| crystal | symmetry | method | result |
|---|---|---|---|
| HfSiC2 | R3m, no. 160 | SCAN+rVV10 | unit cell volume (hexagonal axes) 155.1 Å³; number of formula units Z 3 |
| CsLi4Cl5 | Cmcm | PBE | unit cell volume 953.2 Å³; number of formula units Z 4; volume per atom 23.83 Å³ |
| zinc-blende ZnTe | - | PBEsol | unit cell volume (8 atoms) 223.4 Å³; volume per atom 27.93 Å³ |
| GaIn4P2As3 | Imm2, no. 44 | SevenNet-l3i5+D3(BJ) (machine-learned potential) | unit cell volume 523.1 Å³; number of formula units Z 2 |